Sr₃PtO₄ [I4/mmm] by MACE-MPA-0 (machine-learned potential) → lowest optical phonon at the zone centre (negative if imaginary) -53.98 cm⁻¹
CaInSiH [P3m1], on the lattice of CaInGeH by PET-MAD-S 1.6 (machine-learned potential) → lowest optical phonon at the zone centre (negative if imaginary) 118.9 cm⁻¹
spinel MgNi₂O₄ by SevenNet-0 (machine-learned potential) → lowest optical phonon at the zone centre (negative if imaginary) -167.7 cm⁻¹
calcium trisulfide (CaS₃) [Aea2] by PBEsol → lowest optical phonon at the zone centre (negative if imaginary) -55.39 cm⁻¹
NaSbSe2 [R-3m], +1.5% biaxial strain in the (11-20) plane by PBEsol → lowest optical phonon at the zone centre (negative if imaginary) 67.58 cm⁻¹
KCuTe [Cmcm] by PBEsol → lowest optical phonon at the zone centre (negative if imaginary) 13.50 cm⁻¹, mean electronic relative permittivity 4.262, long-wavelength refractive index (mean over directions) 2.064
Li₃Ga [Fm-3m], -3.6% biaxial strain in the (110) plane by HSEsol → lowest optical phonon at the zone centre (negative if imaginary) 216.5 cm⁻¹
Nb₄AsP₃ [Pmm2], -1.5% biaxial strain in the (001) plane by PBEsol → lowest optical phonon at the zone centre (negative if imaginary) 84.39 cm⁻¹
ZnIn₂SnO₆ [R3], -2.4% uniaxial strain along [0001] by PBEsol → lowest optical phonon at the zone centre (negative if imaginary) 115.8 cm⁻¹
Hf₂SnPtSe₈ [P2/m], -1.2% uniaxial strain along [100] by r2SCAN+D3(BJ) → lowest optical phonon at the zone centre (negative if imaginary) -59.43 cm⁻¹
BaAgSeF [P4/nmm], +1% uniaxial strain along [100] by PBEsol → lowest optical phonon at the zone centre (negative if imaginary) 53.28 cm⁻¹
HgSc2Se2Te2 [C2] by HSE06 → lowest optical phonon at the zone centre (negative if imaginary) 25.95 cm⁻¹